DFT results

compound, symmetry, theory, electron spin polarisation at ε_F [%]
bismuth copper oxide BiCu2O3, C2/m, r2SCAN+U, 100